DFT results

[GGA-PBEsol] ordered Mg₀.₅Zn₀.₅O (R3m): static dielectric constant = 7.8
[r²SCAN] indium orthovanadate (InVO₄) (I4₁/amd): static dielectric constant = 20.2
[r²SCAN+D3(BJ)] K₃CuO₂ (Ibam): static dielectric constant = 10.1
[r²SCAN+D3(BJ)-ATM] Rb₄BeP₂ (R-3m): static dielectric constant = 7.7
[r²SCAN] LiGa₂TaN₄ (Pc): static dielectric constant = 10.4
[r²SCAN] Sc₃AlGeO₈ (Cm): static dielectric constant = 13.7
[r²SCAN and r²SCAN+rVV10] HgZnTe2 (Pmn21): static dielectric constant = 14.5
[r²SCAN+U and HSE06] Mn₂SnF₈ (C2/m): static dielectric constant = 10.3
[GGA-PBEsol] ScAuO₃ (Cmmm) (remark: doubtful): static dielectric constant = 18.9
[r²SCAN and HSE06] Sr₂ErRuO₆ double perovskite: static dielectric constant = 21.7
[r²SCAN+U] Ba2MgMoO6 (Fm-3m): static dielectric constant = 22.9
[PBEsol+U] CaRuO3 (P6322): static dielectric constant = 14.2